Calculated properties

Formula & Symmetry & System & Method & Result & experimental value \\
\hline
MnSiO4 & C2/m & - & r2SCAN+U & largest atomic moment 2.59 μB; magnetisation 0.00 T; lead of parallel spins over the best other order -4 meV per magnetic atom & - \\
hexagonal Na3P & P63/mmc & - & r2SCAN & density 1.80 g/cm³; energy above competing phases -174 meV/atom; cohesive energy 2.12 eV/atom & density 1.74 g/cm³ (Na3As type, 298 K) \\
K4SeS & P4/mmm & - & PET-OMAD-S (machine-learned potential) & volume 34.8 Å³/atom & - \\
Ba2Ru2B2H & P-4m2 & - & PBEsol & energy of formation -0.28 eV/atom & - \\
Na2WO4 & I-42d & - & HSE06 & calculated least direct gap 6.14 eV; density 4.05 g/cm³; energy above competing phases 17 meV/atom & - \\
CaY2Te4 & P2/m & - & r2SCAN+rVV10 & hole mass in the heaviest direction 0.93 mₑ; holes' distance to the next band at their edge 0.01 eV; electrons' least distance to the next band, among the states near their edge 1.21 eV; holes' least distance to the next band, among the states near their edge 0.00 eV & - \\
Sr2CrOsO6 & P4/mcc & transition: Néel & r2SCAN+U fit to orders, Monte Carlo & Néel temperature by the fit to orders 586 K & - \\
Bi2Te2S & - & sheet, two layers, turned 180°, Te over Te & PET-MAD-S 1.6+D3(BJ) (machine-learned potential) & binding energy of the two layers 0.185 J/m² & - \\
K5As2O4(N3)3 & P1 & - & LDA & volume 17.3 Å³/atom & - \\
Al3N2P & P3m1 & - & PET-MAD-S 1.6 (machine-learned potential) & lowest optical phonon at the zone centre (negative if imaginary) 132.6 cm⁻¹ & - \\
B2AsSb & P-4m2 & - & PET-MAD-S 1.6 (machine-learned potential) & energy of formation 0.15 eV/atom & - \\
MgSiS3 & Cm & pressurized to 1.5 GPa & HSE06@PBE & calculated smallest direct gap 2.717 eV & - \\